DFT results

Cd(0001)/Ca-terminated CaTiO3(010); r²SCAN+rVV10 with HSE06 band edges; electron barrier: 1.13 eV
BaMg3Zn2 in P6/mmm; r²SCAN; electrons per atom (filled shells, Ba 5p): 6.0; band centre from the Fermi level (filled shells, Ba 5p): -13.78 eV; electrons per atom (filled shells, Zn 3d): 10; band centre from the Fermi level (filled shells, Zn 3d): -7.39 eV
orthorhombic Ba1 Pd2 Si1 in Pmmn; r²SCAN; reflectance (450 nm): 36 %; reflectance (550 nm): 52 %; reflectance (633 nm): 57 %; reflectance (650 nm): 58 %
triclinic Cd2 Hg2 S1 Te3 in P1, uniaxially strained by -1% along [001]; r²SCAN+D3(BJ); calculated band gap: 0.29 eV
Pd2Zn2In in P4/mbm; r²SCAN; reflectance (450 nm): 51 %; reflectance (550 nm): 55 %; reflectance (633 nm): 63 %; reflectance (650 nm): 65 %
tetragonal Ag1 Co3 Ni2 in P4/mmm; r²SCAN; net magnetic moment: 1.17 μB/atom
tetragonal Ge1 Hf1 S1 in P4/nmm; PBEsol+SOC; plasma energy: 3.0 eV; root mean square Fermi speed: 0.59 ×10⁶ m/s; states of both spins at Fermi level: 0.17 per eV per atom; electron phonon coupling lambda: 0.17; transport electron phonon coupling: 0.19; phonon energy below which half of the transport coupling lies: 18 meV
tetragonal Al3 Fe4 Ge1 in P4/mmm; r²SCAN+SOC; magnetic anisotropy constant: 1.48 MJ/m³; magnetic anisotropy energy: 0.23 meV per magnetic atom
tetragonal Ge1 Ta1 Ti1 in I4/mmm; r²SCAN (remark: without LO-TO splitting); highest zone-center phonon frequency: 392 cm-1
monoclinic O1 Rb1 Tl1 in C2/m; r²SCAN+rVV10; field gradient Vzz (Rb): 2.86 ×10²¹ V/m²; field gradient's asymmetry (Rb): 0.83; quadrupole coupling size (Rb): 9.23 MHz; highest NQR line (Rb): 5.12 MHz; field gradient Vzz (Tl): -33.0 ×10²¹ V/m²; field gradient's asymmetry (Tl): 0.27
rhombohedral La6 O12 Te1 in R-3; r²SCAN+SOC; valence spin splitting: 0.00 meV; valence spin splitting coefficient α: 0.00 eV Å; conduction spin splitting: 0.00 meV; conduction spin splitting coefficient α: 0.00 eV Å
tetragonal Ba2 Gd2 O5 in P4mm; r²SCAN; volume: 18.9 Å³/atom